Task: estimate the DFT (r2SCAN) result for Co3PdRh in Cmcm, No. 63.
Answer: energy above hull 77 meV/atom, cohesive energy 4.69 eV/atom, states at Fermi level 0.75 per eV per atom, unenhanced Sommerfeld coefficient 8.85 mJ/(mol K²) and density 10.25 g/cm³

Q: What does r2SCAN+rVV10 give for amorphous Zn32Al31In28Sn9 oxide (remark: a learned potential made the glass)?
A: The vibrational entropy at 300 K is 2.38 k_B per atom and the zero-point energy is 70.3 meV/atom.

Q: What does PBEsol+DMFT give for the (110) surface of WMn2Ga in Fm-3m (6.2 Å film)?
A: The electronic heat capacity coefficient γ is 55.84 mJ/(mol K²).

Q: What does DFT (r2SCAN) give for Au2CoY8 in C2/m, No. 12?
A: The energy above hull is 41 meV/atom, the cohesive energy is 4.42 eV/atom, the states at Fermi level is 0.68 per eV per atom, the unenhanced Sommerfeld coefficient is 17.5 mJ/(mol K²), the density is 6.58 g/cm³ and the formation energy with spin-orbit coupling is -0.386 eV/atom.

Task: estimate the r2SCAN+rVV10 result for LaS4Sn2 in Cmcm, No. 63.
Answer: energy above hull 126 meV/atom, cohesive energy 4.49 eV/atom, states at Fermi level 0.43 per eV per atom, unenhanced Sommerfeld coefficient 7.07 mJ/(mol K²), density 4.93 g/cm³ and formation energy with spin-orbit coupling -1.134 eV/atom

Q: What does PET-OMAD-S (machine-learned potential) give for CaMgSe2 in R-3m?
A: The lowest optical phonon at the zone centre (negative if imaginary) is 115.8 cm⁻¹, the mean linear thermal expansion coefficient at 300 K is 19.18 10⁻⁶/K, the thermal expansion coefficient across the c axis at 300 K is 19.82 10⁻⁶/K, the thermal expansion coefficient along the c axis at 300 K is 17.89 10⁻⁶/K, the mean Grüneisen parameter at 300 K is 1.761 and the heat capacity at constant pressure at 300 K is 97.64 J/(mol K).

Q: What does PBEsol+DMFT give for Ag3Al2CoTi2 in C222, No. 21?
A: The electronic heat capacity coefficient γ is 11.784 mJ/(mol K²).

Task: estimate the DFT (PBEsol) result for defect chalcopyrite Al2CdTe4.
Answer: lowest optical phonon at the zone centre (negative if imaginary) 50.26 cm⁻¹, mean linear thermal expansion coefficient at 300 K 8.330 10⁻⁶/K, mean Grüneisen parameter at 300 K 0.611, heat capacity at constant pressure at 300 K 165.27 J/(mol K) and entropy at 298.15 K 284.90 J/(mol K)

Q: What does DFT (r2SCAN) give for B6Hf2Ta in P6/mmm, No. 191?
A: The energy above hull is 15 meV/atom, the cohesive energy is 7.37 eV/atom, the states at Fermi level is 0.19 per eV per atom, the unenhanced Sommerfeld coefficient is 3.96 mJ/(mol K²), the density is 11.6 g/cm³ and the formation energy with spin-orbit coupling is -0.945 eV/atom.

Q: What does DFT (r2SCAN) give for F2Fe2OS2Sr2 in I4/mmm, No. 139?
A: The vibrational entropy (50 K) is 21.6 J/(mol K), the vibrational entropy (100 K) is 78.3 J/(mol K), the vibrational entropy (200 K) is 184.5 J/(mol K), the vibrational entropy (298 K) is 261.9 J/(mol K), the vibrational entropy (600 K) is 410.4 J/(mol K) and the vibrational entropy (1000 K) is 523.8 J/(mol K).

Q: What does r2SCAN+U give for Ca4Co7CuO24Sr4 in Cm, No. 8?
A: The energy above hull is 117 meV/atom, the states at Fermi level is 0.17 per eV per atom, the unenhanced Sommerfeld coefficient is 16.4 mJ/(mol K²) and the density is 5.21 g/cm³.

Task: estimate the PBEsol+DMFT result for Co3GaMg2 in R-3m, No. 166 (-2% biaxial strain in the (0001) plane).
Answer: electronic heat capacity coefficient γ 92.34 mJ/(mol K²)

Q: What does DFT (r2SCAN) give for CeLiSn2 in Cmcm, No. 63?
A: The energy above hull is 6 meV/atom, the cohesive energy is 3.65 eV/atom, the states at Fermi level is 0.38 per eV per atom, the unenhanced Sommerfeld coefficient is 3.60 mJ/(mol K²), the density is 6.44 g/cm³ and the formation energy with spin-orbit coupling is -0.637 eV/atom.

Task: estimate the PBEsol+DMFT result for NbRu6V2Zn3 in Immm, No. 71.
Answer: electronic heat capacity coefficient γ 32.62 mJ/(mol K²)

Q: What does PBEsol+DMFT give for hexagonal close-packed Ni (+0.75% shear strain between [0001] and [1-100])?
A: The electronic heat capacity coefficient γ is 28.30 mJ/(mol K²).
As measured, unstrained Ni (Fm-3m) has a Sommerfeld coefficient of 7.297 mJ/(mol K²) (low temperature).

Q: What does DFT (r2SCAN) give for Cu3GePt4 in I4/mmm, No. 139?
A: The energy above hull is 6 meV/atom, the cohesive energy is 5.06 eV/atom, the states at Fermi level is 0.34 per eV per atom, the unenhanced Sommerfeld coefficient is 6.48 mJ/(mol K²), the density is 15.78 g/cm³ and the formation energy with spin-orbit coupling is -0.246 eV/atom.